Simulation summary

[r²SCAN+rVV10] RbMnPuS3 in Cmcm: formation energy relative to the convex hull = 24 meV atom⁻¹, cohesive energy per atom = 4.54 eV per atom, density ρ = 5.03 g cm⁻³, heat of formation with spin-orbit effects included = -1.653 eV per atom
[DFT (PBEsol)] CaCdH2O2F2 in Pm: relative permittivity ε_r (electronic contribution, averaged over directions) = 2.793, directionally averaged long-wavelength refractive index = 1.671
[DFT (r2SCAN)] ZnIn2Se3S in P1: fixed-lattice dE_CBM/dT at 300 K = -0.28 meV/K, zero-point shift ΔE_CBM excluding lattice expansion = -34 meV, conduction band edge shift at 300 K (fixed lattice) = -99 meV
[DFT (r2SCAN)] Au4InAl in C2/m: principal EFG component V_zz at the In site = -7.66 ×10²¹ V/m², In quadrupolar asymmetry parameter η_Q = 0.29, modulus of the indium nuclear quadrupole coupling e²Qq/h = 143 MHz, position of the highest-frequency peak in the indium NQR spectrum = 23.7 MHz, principal EFG component V_zz at the Al site = -2.08 ×10²¹ V/m², Al quadrupolar asymmetry parameter η_Q = 0.12
[r²SCAN+rVV10] orthorhombic BiSbSe3: selenium 4p occupation number per atom = 4.5, occupied Se 4p band centre relative to the VBM = -2.25 eV
[DFT (r2SCAN)] CaNiCuGa2 in I-4m2: real part ε_1 of the complex permittivity for 633 nm light = -3.1, ε_2 at 633 nm = 12
[DFT (r2SCAN)] BaCa2Ti2H14 in I4/mmm, temp. 300 K: percentage ratio of third-order to harmonic forces under classical thermal sampling = 16, percent of heat-carrying phonon scattering due to four-phonon processes = 5, 100 × κ_C/(κ_P + κ_C) = 3
[DFT (r2SCAN)] BaMnAm2S5 in I4/mcm: DOS at the Fermi level (SOC included) = 0.85 per eV per atom
[MACE-MPA-0 (machine-learned potential)] V4C3O in R-3m: bulk modulus K = 255 GPa
[DFT (r2SCAN)] Zr3NiRhAuZn3 in P-6: DOS at the Fermi level (SOC included) = 0.54 per eV per atom
[hybrid DFT (HSE06)] RbRe3Br10 in C2/m: calculated energy gap = 1.52 eV
[r²SCAN+rVV10 with HSE06 band edges] Ta6O13(TeO3)2 in P63/m, F incorporated on the O sublattice (F_O), Wyckoff 12i, x = 0.0, y = 0.75, z = 0.16, growth conditions giving the defect its lowest formation energy (remark: further charges may be stable): defect formation enthalpy with the Fermi energy at midgap = 0.07 eV
[r²SCAN+rVV10] cubic TaN (100) on tetragonal BaS3 (001): minimum interfacial distance = 2.24 Å, interface dipole = -1.98 eV
[r²SCAN+rVV10] BiOF in Pnma, temp. 300 K: a-axis lattice thermal conductivity = 1.5 W m-1 K-1, b-direction phonon thermal conductivity k_ph = 2.9 W m-1 K-1, lattice thermal conductivity along the c axis = 1.4 W m-1 K-1
[DFT (PBEsol)] infinite-layer SrCuO2: heat of formation = -1.81 eV per atom
[DFT (PBEsol)] TiPtCu4 in F-43m, +3% shear, axes [110] and [001]: lowest Γ-point phonon frequency excluding acoustic modes (imaginary reported as negative) = 71.61 cm-1
[HISS+SOC] (11-20) InSbSnS surface in R3m, slab thickness = 9.5 Å: calculated energy gap = 1.28 eV
[DFT (r2SCAN)] (1 0 2) chalcopyrite-type CuPN2 surface: work function Φ = 5.50 eV
[DFT (r2SCAN)] ZrNiIn2 in Cmcm (remark: metallic, and in good metals electrons carry most of the heat): ratio of bulk modulus to shear modulus = 2.50, longitudinal sound velocity v_L = 4.63 km s⁻¹, transverse sound velocity = 2.36 km s⁻¹, average acoustic velocity = 2.65 km s⁻¹, T_D = 297 K, minimum lattice thermal conductivity = 0.74 W m-1 K-1
[hybrid DFT (HSE06)] LiLa2RuO6 in C2/m, biaxially strained by -3.6% in the (001) plane, cell otherwise fixed: magnetization M = 0.30 μB/atom
[DFT (r2SCAN)] Ni2Rh5Pt2 in C2/m: free-carrier plasma frequency = 4.83 eV, square root of the mean-square Fermi velocity = 3.38 ×10⁵ m/s, ρλ = 8.24 ×10⁻¹⁶ Ω m², minimum plasma frequency = 4.43 eV, maximum Drude plasma frequency = 5.06 eV, electrical resistivity times electron mean free path (ρ·λ) for transport along the best axis = 7.67 ×10⁻¹⁶ Ω m²
[hybrid DFT (HSE06)] Ga4Al3In3P4Sb6 in Cm, at p = 3 GPa: calculated smallest direct gap = 0.766 eV
[DFT (r2SCAN)] Sr2MgPt7P3 in I-4m2: average net Bader charge per Sr atom = 1.41 e, average net Bader charge per Mg atom = 1.66 e, average net Bader charge per Pt atom = -0.58 e, average net Bader charge per P atom = -0.14 e
[DFT (r2SCAN)] Mg3Sc2Co2 in C2/m: shortest center-to-vertex distance in the Mg coordination polyhedron = 2.617 Å, longest Mg bond length in the first coordination shell = 3.361 Å
[DFT (r2SCAN)] La4Rh2Ga in Cc (remark: metallic, and in good metals electrons carry most of the heat): ratio of bulk modulus to shear modulus = 2.81, longitudinal sound velocity v_L = 3.21 km s⁻¹, transverse sound velocity = 1.58 km s⁻¹, average acoustic velocity = 1.77 km s⁻¹, T_D = 175 K, minimum lattice thermal conductivity = 0.39 W m-1 K-1
[DFT (LDA)] Cd4S2SeTe in P3m1 (remark: doubtful: it includes the strain energy of another functional's geometry): heat of formation = -0.52 eV per atom
[r²SCAN+rVV10] C6H6NBr in P21/m: average Bader volume of C = 10.0 Å3, average Bader volume of H = 6.7 Å3, average Bader volume of N = 14.6 Å3, average Bader volume of Br = 37.1 Å3
[DFT (r2SCAN)] MnNi4 in Immm: interband imaginary permittivity ε″ at 0.5 eV = 27, interband imaginary permittivity ε″ at 0.75 eV = 30, interband imaginary permittivity ε″ at 1 eV = 32, interband imaginary permittivity ε″ at 1.25 eV = 35, interband imaginary permittivity ε″ at 1.5 eV = 29, interband imaginary permittivity ε″ at 2 eV = 22
[r²SCAN+rVV10] Y5GaTe4 in I4/m: mean imaginary part of the interband dielectric function from 800 to 2500 nm = 7.5
[r²SCAN+rVV10] tetragonal Ga2AsP (100) [zincblende (110)] on cubic GaP (110): ideal work of adhesion = 2.13 J m-2, minimum distance across the interface = 2.34 Å, interface dipole = -0.03 eV
[LMBJ] Mg2SiGeAs4 in I-4: calculated energy gap = 1.69 eV
[DFT (r2SCAN)] Sr2PdZn4Ge3 in P-4m2: germanium 4p occupation number per atom = 4.0, E_F-referenced center of mass of the occupied Ge 4p partial DOS = -2.79 eV